First-principles data

| Compound | Space group | Theory | Unit-cell volume (hexagonal axes) [Å³] | Number of formula units Z |
|---|---|---|---|---|
| AlSc3O6 | R3 | GGA-PBEsol | 322.0 | 3 |